Calculated properties

Crystal & Space group & Case & Theory & Formation energy (E_F = E_g/2) [eV] \\
\hline
NaGaO2 & Pna21 & N on O's site, site 4a at 0.11 0.16 0.44, in the growth that favours it most & r²SCAN with HSE06 band edges & 2.06 \\